Simulation summary

| formula | space group | system | functional | result |
|---|---|---|---|---|
| AgInSeS | Cc | point defect Se_S, in the growth limit that most favours this defect | r2SCAN+rVV10 with HSE06 band edges | ΔHf (EF = E_VBM + Eg/2) 0.00 eV |
| (010) Ba3SrO4 surface | Cmmm | Ba2O2 termination above BaSrO2 and, on the other side, BaSrO2 termination above Ba2O2 | r2SCAN | average surface formation energy 0.43 J m⁻²; azimuthally averaged mean surface stress (tensile > 0) 1.5 N/m |